Mn₆ZnGeN₂ (space group P4/mmm, no. 123) by DFT (r2SCAN) => maximum local moment m_max 3.23 μB, magnetic polarization J 0.01 T, absolute value of the spin polarization at E_F 5 %
InGa3O6 (space group Cm) by DFT (r2SCAN) => volume 11.4 Å^3/atom
C₂₀H₂₈N₈Na₂NiO₆ (space group P1̄, no. 2) by r2SCAN+rVV10 => magnetic polarization J 0.037 T
C8H7BrO2 (space group P-1), -1% biaxial strain in the (001) plane by rVV10 => E_strained − E_unstrained 0.076 meV per atom, average in-plane stress (σ_xx + σ_yy)/2 (tensile > 0) -0.221 GPa
CaPd6Ag5 (space group Immm) by DFT (r2SCAN) => real part of the dielectric function at 633 nm -2.5, ε_2 at 633 nm 15
HfTiCSi (space group Pmn2₁, no. 31) by HSE12s => density of states within about 0.2 eV of the Fermi energy 0.288 states/eV per atom
orthorhombic Sb₂O₃ (space group Pccn, no. 56), F substitutional on O, Wyckoff 4c, x = 0.25, y = 0.25, z = 0.02, in the chemical potential limit that most favors the defect by r2SCAN with HSE06 band edges => defect formation energy ΔH_D,q (q = +1, E_F = E_V) -1.70 eV, defect formation energy ΔH_D,q (q = -1, E_F = E_V) 3.36 eV
ZnAl₅ (space group Cm, no. 8) by DFT (r2SCAN) => n(Zn 3d) per atom summed over filled states 9.9, Zn 3d-band center vs. E_F (occupied states) -7.94 eV, n(Al 3p) per atom summed over filled states 2.2, Al 3p-band center vs. E_F (occupied states) -4.59 eV